Simulation summary

- Zn2Sc2O5 (zinc scandium oxide) in Pnma: r2SCAN magnetic moment per formula unit 0.00 μB